DFT results

Hf<sub>2</sub>Co<sub>3</sub>Pt<sub>3</sub> (space group Pmmm) / r2SCAN meta-GGA / nearest neighbours (Hf–Co): 2.68 Å / nearest neighbours (Co–Pt): 2.70 Å
LaW<sub>2</sub>B<sub>6</sub> (space group Immm) / r2SCAN meta-GGA / nearest neighbours (B–B): 1.76 Å / nearest neighbours (W–B): 2.27 Å / nearest neighbours (La–B): 2.86 Å
K2Ho2PaS6 (space group C2/m) / r2SCAN+rVV10 / nearest neighbours (Ho–S): 2.73 Å / nearest neighbours (Pa–S): 2.73 Å / nearest neighbours (K–S): 3.19 Å
Na2CeCuCl8 (space group P-1) / r2SCAN+rVV10 / nearest neighbours (Cu–Cl): 2.25 Å / nearest neighbours (Ce–Cl): 2.59 Å / nearest neighbours (Na–Cl): 2.72 Å
Ba<sub>2</sub>MnTiO<sub>6</sub> (space group Fm-3m) / r2SCAN+U / nearest neighbours (Mn–O): 1.95 Å / nearest neighbours (Ti–O): 2.00 Å / nearest neighbours (Ba–O): 2.79 Å
Nb<sub>2</sub>Mn<sub>3</sub>Ge (space group P6<sub>3</sub>/mmc) / r2SCAN meta-GGA / nearest neighbours (Mn–Mn): 2.41 Å / nearest neighbours (Mn–Ge): 2.53 Å / nearest neighbours (Nb–Mn): 2.92 Å
In2O3 (space group Pnma) / r2SCAN meta-GGA / nearest neighbours (In–O): 2.09 Å
Pb<sub>2</sub>Br<sub>3</sub>Cl (space group P3m1) / r2SCAN+rVV10 / nearest neighbours (Pb–Cl): 2.91 Å / nearest neighbours (Pb–Br): 3.04 Å
Y<sub>6</sub>Sb<sub>3</sub>TeSe<sub>2</sub> (space group C2/m) / r2SCAN+rVV10 / nearest neighbours (Y–Se): 2.94 Å / nearest neighbours (Y–Sb): 2.98 Å / nearest neighbours (Y–Te): 3.06 Å
TlYCrCl<sub>6</sub> (space group C2) / r2SCAN+U+rVV10 / nearest neighbours (Cr–Cl): 2.41 Å / nearest neighbours (Y–Cl): 2.59 Å / nearest neighbours (Tl–Cl): 3.11 Å
MgNi5Ga4 (space group P4/mmm) / r2SCAN meta-GGA / nearest neighbours (Ni–Ga): 2.43 Å / nearest neighbours (Mg–Ni): 2.69 Å
K<sub>3</sub>SrCe<sub>2</sub>O<sub>6</sub> (space group C2/m) / r2SCAN+U / nearest neighbours (Ce–O): 2.35 Å / nearest neighbours (Sr–O): 2.54 Å / nearest neighbours (K–O): 2.73 Å
K2La2USe6 (space group C2/m) / r2SCAN+rVV10 / nearest neighbours (U–Se): 2.84 Å / nearest neighbours (La–Se): 3.00 Å / nearest neighbours (K–Se): 3.32 Å
CsLi2BaCl5 (space group P4/mmm) / r2SCAN+rVV10 / nearest neighbours (Li–Cl): 2.30 Å / nearest neighbours (Ba–Cl): 3.13 Å / nearest neighbours (Cs–Cl): 3.53 Å
Ti<sub>3</sub>PtN (space group Imma) / r2SCAN meta-GGA / nearest neighbours (Ti–N): 2.06 Å / nearest neighbours (Ti–Pt): 2.58 Å
V<sub>4</sub>Al<sub>3</sub> (space group I4/mmm) / r2SCAN meta-GGA / nearest neighbours (V–V): 2.48 Å / nearest neighbours (V–Al): 2.67 Å
LaInGe (space group Cmcm) / r2SCAN meta-GGA / nearest neighbours (In–Ge): 3.02 Å / nearest neighbours (La–Ge): 3.16 Å
Ba<sub>2</sub>Mg<sub>4</sub>AgGe<sub>3</sub> (space group P-4m2) / r2SCAN meta-GGA / nearest neighbours (Mg–Ge): 2.68 Å / nearest neighbours (Mg–Ag): 2.74 Å / nearest neighbours (Ba–Ag): 3.61 Å
LiBiUS4 (space group Imma) / r2SCAN+rVV10 / nearest neighbours (Li–S): 2.56 Å / nearest neighbours (U–S): 2.68 Å / nearest neighbours (Bi–S): 2.81 Å
NH<sub>4</sub>Li(NH<sub>3</sub>)<sub>4</sub>PNH<sub>2</sub>S<sub>3</sub>·NH<sub>3</sub> (space group P-1) / r2SCAN+rVV10 / nearest neighbours (N–H): 1.01 Å / nearest neighbours (P–N): 1.70 Å / nearest neighbours (P–S): 2.01 Å / nearest neighbours (Li–N): 2.05 Å
Sr<sub>2</sub>AcPaN<sub>4</sub> (space group P2/m) / r2SCAN meta-GGA / nearest neighbours (Pa–N): 2.24 Å / nearest neighbours (Ac–N): 2.64 Å / nearest neighbours (Sr–N): 2.69 Å
Ni2Fe3Sn(PO4)6 (space group R3) / r2SCAN+U / nearest neighbours (P–O): 1.51 Å / nearest neighbours (Fe–O): 1.92 Å / nearest neighbours (Sn–O): 1.98 Å / nearest neighbours (Ni–O): 2.08 Å
YCo<sub>4</sub>Zn (space group F-43m) / r2SCAN meta-GGA / nearest neighbours (Co–Co): 2.45 Å / nearest neighbours (Co–Zn): 2.87 Å / nearest neighbours (Y–Co): 2.87 Å
FeRh<sub>2</sub> (space group Cmmm) / r2SCAN meta-GGA / nearest neighbours (Fe–Rh): 2.62 Å / nearest neighbours (Rh–Rh): 2.64 Å
TaRu<sub>2</sub>Zn (space group Fm-3m) / r2SCAN meta-GGA / nearest neighbours (Ru–Zn): 2.66 Å / nearest neighbours (Ta–Ru): 2.66 Å
ScMgPt<sub>2</sub>Al<sub>2</sub> (space group P-3m1) / r2SCAN meta-GGA / nearest neighbours (Pt–Al): 2.53 Å / nearest neighbours (Mg–Al): 2.86 Å / nearest neighbours (Sc–Pt): 2.97 Å
MnFeP<sub>2</sub> (space group Pmc2<sub>1</sub>) / r2SCAN meta-GGA / nearest neighbours (Fe–P): 2.21 Å / nearest neighbours (Mn–P): 2.28 Å
CsLi<sub>2</sub>OsCl<sub>8</sub> (space group P-1) / r2SCAN+rVV10 / nearest neighbours (Li–Cl): 2.25 Å / nearest neighbours (Os–Cl): 2.28 Å / nearest neighbours (Cs–Cl): 3.55 Å
Ca5In4Sn (space group P4/mmm) / r2SCAN meta-GGA / nearest neighbours (Ca–In): 3.29 Å / nearest neighbours (Ca–Sn): 3.32 Å
RbPrSe<sub>4</sub> (space group P4/nbm) / r2SCAN+rVV10 / nearest neighbours (Se–Se): 2.40 Å / nearest neighbours (Pr–Se): 3.08 Å / nearest neighbours (Rb–Se): 3.53 Å
Sc<sub>12</sub>Pt<sub>6</sub>In (space group Im-3) / r2SCAN meta-GGA / nearest neighbours (Sc–Pt): 2.52 Å / nearest neighbours (Sc–In): 3.21 Å
Ta4Ir5Al (space group Pmmm) / r2SCAN meta-GGA / nearest neighbours (Ir–Al): 2.73 Å / nearest neighbours (Ta–Ir): 2.77 Å